1. GaMn3Ti2 in P63/mmc, double counting: fixed, bands: pbesol, kelvin: 600: PBEsol+DMFT at 600 K with a fixed double counting magnetic ions' share of the states at the poorer edge of the gap by DMFT, taken as 0 if there is no gap or a wide band sets it 0.00 %, electronic heat capacity coefficient by DMFT 28.8 mJ/(mol K²)
2. Ti3NbIn2N2 in P3m1, double counting: fixed, bands: pbesol, kelvin: 600: PBEsol+DMFT at 600 K with a fixed double counting magnetic ions' share of the states at the poorer edge of the gap by DMFT, taken as 0 if there is no gap or a wide band sets it 0.00 %, electronic heat capacity coefficient by DMFT 13.12 mJ/(mol K²)
3. Ti3Si4 in Cmcm: r²SCAN+DMFT at 600 K with a fixed double counting magnetic ions' share of the states at the poorer edge of the gap by DMFT, taken as 0 if there is no gap or a wide band sets it 0.00 %, electronic heat capacity coefficient by DMFT 8.4 mJ/(mol K²)
4. Ni2Dy5Sb in I4/mcm: PBEsol+DMFT at 600 K with a fixed double counting (remark: 4f levels left out) magnetic ions' share of the states at the poorer edge of the gap by DMFT, taken as 0 if there is no gap or a wide band sets it 0.00 %, electronic heat capacity coefficient by DMFT 17.12 mJ/(mol K²)
5. V4FeNi3Te8 in Pm, double counting: fixed, bands: pbesol, kelvin: 600: PBEsol+DMFT at 600 K with a fixed double counting magnetic ions' share of the states at the poorer edge of the gap by DMFT, taken as 0 if there is no gap or a wide band sets it 0.00 %, electronic heat capacity coefficient by DMFT 86 mJ/(mol K²)
6. L21 VCo2Si: PBEsol+DMFT at 600 K with a fixed double counting magnetic ions' share of the states at the poorer edge of the gap by DMFT, taken as 0 if there is no gap or a wide band sets it 0.00 %, electronic heat capacity coefficient by DMFT 39.6 mJ/(mol K²)
7. Ni4YP2 in P42/mnm: PBEsol+DMFT at 600 K with a fixed double counting magnetic ions' share of the states at the poorer edge of the gap by DMFT, taken as 0 if there is no gap or a wide band sets it 0.00 %, electronic heat capacity coefficient by DMFT 13.65 mJ/(mol K²)
8. Ga4CoV5 in P4/m, double counting: fixed, bands: pbesol, kelvin: 600: PBEsol+DMFT at 600 K with a fixed double counting magnetic ions' share of the states at the poorer edge of the gap by DMFT, taken as 0 if there is no gap or a wide band sets it 0.00 %, electronic heat capacity coefficient by DMFT 35 mJ/(mol K²)
9. Ga2CuCo3Ti2 in Pn-3m, double counting: fixed, bands: pbesol, kelvin: 600: PBEsol+DMFT at 600 K with a fixed double counting magnetic ions' share of the states at the poorer edge of the gap by DMFT, taken as 0 if there is no gap or a wide band sets it 0.00 %, electronic heat capacity coefficient by DMFT 32 mJ/(mol K²)
10. Sc5ZrCo4 in Cm, double counting: fixed, bands: r2scan, kelvin: 600: r²SCAN+DMFT at 600 K with a fixed double counting magnetic ions' share of the states at the poorer edge of the gap by DMFT, taken as 0 if there is no gap or a wide band sets it 0.00 %, electronic heat capacity coefficient by DMFT 27.5 mJ/(mol K²)
11. TlCo6La12 in Im-3: r²SCAN+DMFT at 600 K with a fixed double counting magnetic ions' share of the states at the poorer edge of the gap by DMFT, taken as 0 if there is no gap or a wide band sets it 0.00 %, electronic heat capacity coefficient by DMFT 40.1 mJ/(mol K²)
12. Ni3Ca5 in C2/m, double counting: fixed, bands: pbesol, kelvin: 600: PBEsol+DMFT at 600 K with a fixed double counting magnetic ions' share of the states at the poorer edge of the gap by DMFT, taken as 0 if there is no gap or a wide band sets it 0.00 %, electronic heat capacity coefficient by DMFT 11.36 mJ/(mol K²)
13. Cu3Co2 in R-3m, double counting: fixed, bands: r2scan, kelvin: 600: r²SCAN+DMFT at 600 K with a fixed double counting magnetic ions' share of the states at the poorer edge of the gap by DMFT, taken as 0 if there is no gap or a wide band sets it 0.00 %, electronic heat capacity coefficient by DMFT 27.5 mJ/(mol K²)
14. Be3Co in I4/mmm: r²SCAN+DMFT at 600 K with a fixed double counting magnetic ions' share of the states at the poorer edge of the gap by DMFT, taken as 0 if there is no gap or a wide band sets it 0.00 %, electronic heat capacity coefficient by DMFT 4.76 mJ/(mol K²)
15. CoSi in P21/c, double counting: fixed, bands: r2scan, kelvin: 600: r²SCAN+DMFT at 600 K with a fixed double counting magnetic ions' share of the states at the poorer edge of the gap by DMFT, taken as 0 if there is no gap or a wide band sets it 0.00 %, electronic heat capacity coefficient by DMFT 1.2 mJ/(mol K²) [measured: CoSi (P213): Sommerfeld coefficient = 1.3 mJ/(mol K²)]
16. CoNi in R-3m: PBEsol+DMFT at 600 K with a fixed double counting magnetic ions' share of the states at the poorer edge of the gap by DMFT, taken as 0 if there is no gap or a wide band sets it 0.00 %, electronic heat capacity coefficient by DMFT 32.2 mJ/(mol K²)
17. Co18Lu13H24 in P4/mmm, double counting: fixed, bands: r2scan, kelvin: 600: r²SCAN+DMFT at 600 K with a fixed double counting magnetic ions' share of the states at the poorer edge of the gap by DMFT, taken as 0 if there is no gap or a wide band sets it 0.00 %, electronic heat capacity coefficient by DMFT 192 mJ/(mol K²)
18. CuVTi in P4/nmm: r²SCAN+DMFT at 600 K with a fixed double counting magnetic ions' share of the states at the poorer edge of the gap by DMFT, taken as 0 if there is no gap or a wide band sets it 0.00 %, electronic heat capacity coefficient by DMFT 8.1 mJ/(mol K²)
19. Ti6N in R-3, double counting: fixed, bands: pbesol, kelvin: 600: PBEsol+DMFT at 600 K with a fixed double counting magnetic ions' share of the states at the poorer edge of the gap by DMFT, taken as 0 if there is no gap or a wide band sets it 0.00 %, electronic heat capacity coefficient by DMFT 18.2 mJ/(mol K²)
20. PbCo4FeY12 in Immm, double counting: fixed, bands: r2scan, kelvin: 600: r²SCAN+DMFT at 600 K with a fixed double counting magnetic ions' share of the states at the poorer edge of the gap by DMFT, taken as 0 if there is no gap or a wide band sets it 0.00 %, electronic heat capacity coefficient by DMFT 16 mJ/(mol K²)
21. V6Mo5Al in Immm: r²SCAN+DMFT at 600 K with a fixed double counting magnetic ions' share of the states at the poorer edge of the gap by DMFT, taken as 0 if there is no gap or a wide band sets it 0.00 %, electronic heat capacity coefficient by DMFT 23 mJ/(mol K²)
22. Ti4AlGe6Si in Pmm2, double counting: fixed, bands: pbesol, kelvin: 600: PBEsol+DMFT at 600 K with a fixed double counting magnetic ions' share of the states at the poorer edge of the gap by DMFT, taken as 0 if there is no gap or a wide band sets it 0.00 %, electronic heat capacity coefficient by DMFT 8.3 mJ/(mol K²)
23. TaCsTe3 in P63/mmc: PBEsol+DMFT at 600 K with a fixed double counting magnetic ions' share of the states at the poorer edge of the gap by DMFT, taken as 0 if there is no gap or a wide band sets it 0.00 %, electronic heat capacity coefficient by DMFT 2.90 mJ/(mol K²)
24. Mn6V2Nb in Fmmm, double counting: fixed, bands: r2scan, kelvin: 600: r²SCAN+DMFT at 600 K with a fixed double counting magnetic ions' share of the states at the poorer edge of the gap by DMFT, taken as 0 if there is no gap or a wide band sets it 0.00 %, electronic heat capacity coefficient by DMFT 81 mJ/(mol K²)